First-principles data

Formula	Space group	Functional	Result
CaAl2TiO6	R32	DFT (r2SCAN)	volume of the conventional unit cell (hexagonal axes, 30 atoms) 288.8 Å³
Ag₂Hg₃S₄	Pban	r2SCAN+rVV10	volume of the conventional unit cell 457.6 Å³; number of atoms in the cell 18; volume per atom 25.42 Å³
ordered K₀.₅Na₀.₅SrBr₃	R3	DFT (LDA)	volume of the conventional unit cell (hexagonal axes) 1004 Å³; number of atoms in the cell 30
N₃ThV	R3m	DFT (r2SCAN)	volume of the conventional unit cell (hexagonal axes, Z = 3) 178.0 Å³
NiCrF5	C2/c	PBE+U	volume of the conventional unit cell (Z = 4) 349.7 Å³; volume per atom 12.49 Å³
BeCd₂HgTe₄	I4̄2m	GAM	volume of the conventional unit cell (16 atoms) 549.9 Å³
O₃Rb₂Th	C2/m	DFT (r2SCAN)	volume of the conventional unit cell 486.0 Å³; number of atoms in the cell 24
K2NiF4-type MoO₄Sr₂	-	DFT-PBEsol	volume of the conventional unit cell 192.5 Å³; number of atoms in the cell 14; volume per atom 13.75 Å³
HgNaSe	C2/m	PET-OMat-S (machine-learned potential)	volume of the conventional unit cell 375.3 Å³; number of formula units Z 4; volume per atom 31.27 Å³
SeICl	R-3	DFT-PBEsol	volume of the conventional unit cell (hexagonal axes, Z = 18) 2153 Å³; volume per atom 39.87 Å³
LiO₁₂Te₃V	P2	DFT (r2SCAN)	volume of the conventional unit cell (17 atoms) 204.2 Å³
Ba₂HfLi₂S₅	C2/m	DFT (r2SCAN)	volume of the conventional unit cell (Z = 2) 467.2 Å³
Se₇Sr₃Th	Imm2	r2SCAN+rVV10	volume of the conventional unit cell (Z = 2) 635.1 Å³
Nb₂Ru	C2/m	DFT-PBEsol	volume of the conventional unit cell 97.13 Å³; number of formula units Z 2
ordered TiRhAs₀.₅P₀.₅	P4̄m2	DFT-PBEsol	volume of the conventional unit cell 95.41 Å³; number of atoms in the cell 6
NaIrF6	R-3m	DFT-PBEsol	volume of the conventional unit cell (hexagonal axes, 24 atoms) 325.8 Å³
LiScP2O7	P21	DFT (r2SCAN)	volume of the conventional unit cell 276.1 Å³; number of formula units Z 2; volume per atom 12.55 Å³
cubic GaS₈V₄	-	r2SCAN+D3	volume of the conventional unit cell 894.4 Å³; number of atoms in the cell 52
CuInNi	P3m1	WC	volume of the conventional unit cell (6 atoms) 87.24 Å³; volume per atom 14.54 Å³
CaCoNi₃O₈	R3̄m	DFT (r2SCAN)	volume of the conventional unit cell (hexagonal axes) 445.4 Å³; number of atoms in the cell 39
CdFO₂Sb	P2₁/m	r2SCAN+D3(BJ)	volume of the conventional unit cell (Z = 2) 153.4 Å³; volume per atom 15.34 Å³
Al₈Mn₄Nd	I4/mmm	DFT (r2SCAN)	volume of the conventional unit cell (Z = 2) 412.1 Å³
B₃CoMo₃	Cmcm	MACE-MPA-0 (machine-learned potential)	volume of the conventional unit cell (28 atoms) 287.7 Å³
CdHg₃Se₄	P4̄3m	DFT-PBEsol	volume of the conventional unit cell 230.6 Å³; number of formula units Z 1